rhombohedral yttrium monoaluminate (space group No. 167)
functional: PET-MAD-S 1.6 (machine-learned potential)
unit cell volume (hexagonal axes, 30 atoms): 303.6 Å³